We ran r²SCAN + spin-orbit coupling on the Cr-Cu-Al compound CrCuAl2 (P4/mmm) and found that its orbital moments (spins along c, Cu) is 0.006 μB and its orbital moments (spins along a, Cu) is 0.006 μB.
When Ni2Pt (Immm) is calculated with r²SCAN + spin-orbit coupling, the orbital moments (spins along a, Pt) is 0.147 μB.
We ran r²SCAN + spin-orbit coupling on ScTiCoRh (P4mm) and found that its orbital moments (spins along a, Co) is 0.041 μB.
When TiCoPt2 (P4/mmm) is calculated with r²SCAN + spin-orbit coupling, the orbital moments (spins along c, Co) is 0.050 μB and the orbital moments (spins along a, Ti) is 0.010 μB.
We ran r²SCAN + spin-orbit coupling on the Sc-Fe-Ir compound Sc2FeIr9 (P4/mmm) and found that its orbital moments (spins along c, Fe) is 0.050 μB.
When VFe4Pt (F-43m) is calculated with r²SCAN + spin-orbit coupling, the orbital moments (spins along a, V) is -0.016 μB, the orbital moments (spins along a, Fe) is 0.051 μB and the orbital moments (spins along a, Pt) is 0.094 μB.
When the W-Fe-Rh compound WFe4Rh (F-43m) is calculated with r²SCAN + spin-orbit coupling, the orbital moments (spins along a, W) is -0.058 μB, the orbital moments (spins along a, Fe) is 0.082 μB and the orbital moments (spins along a, Rh) is 0.059 μB.
We ran r²SCAN + spin-orbit coupling on FeCoRh4Ga2 (P4/mmm) and found that its orbital moments (spins along c, Co) is 0.099 μB and its orbital moments (spins along a, Co) is 0.099 μB.
When CrSn2F6 (chromium tin fluoride) (C2/c) is calculated with r²SCAN + spin-orbit coupling, the orbital moments (spins along b, Cr) is -0.033 μB.
When the Hf-Co-Ga compound Hf2CoGa (P2_1/m) is calculated with r²SCAN + spin-orbit coupling, the orbital moments (spins along b, Co) is 0.060 μB.
When CrTiSnO6 (chromium titanium tin oxide) (P4_2nm) is calculated with r²SCAN + spin-orbit coupling, the orbital moments (spins along c, Cr) is -0.030 μB.
We ran r²SCAN + spin-orbit coupling on the V-Cr-Ni compound V2CrNi (P4/mmm) and found that its orbital moments (spins along c, V) is -0.009 μB, its orbital moments (spins along c, Ni) is 0.022 μB, its orbital moments (spins along a, V) is -0.009 μB and its orbital moments (spins along a, Ni) is 0.023 μB.